{"compound": "CaIr2Zn3", "space_group": "#191", "method": "DFT-r2SCAN", "states at Fermi level with spin-orbit coupling [per eV per atom]": 0.57, "cohesive energy with spin-orbit coupling [eV/atom]": 3.63}
{"compound": "Ba2Rh4InSn3", "space_group": "#115", "method": "DFT-r2SCAN", "states at Fermi level with spin-orbit coupling [per eV per atom]": 0.55}
{"compound": "YbIrGe", "space_group": "#62", "method": "DFT-r2SCAN", "states at Fermi level with spin-orbit coupling [per eV per atom]": 2.09}
{"compound": "Ba2Pt4In3", "space_group": "Cmce", "method": "DFT-r2SCAN", "states at Fermi level with spin-orbit coupling [per eV per atom]": 0.42}